First-principles data

Crystal; Symmetry; Theory; Remark; Maximum zone-center phonon frequency (no LO-TO splitting) [cm⁻¹]
Co2Sn3; P-3m1, trigonal; hybrid DFT (HSE06); without LO-TO splitting; 234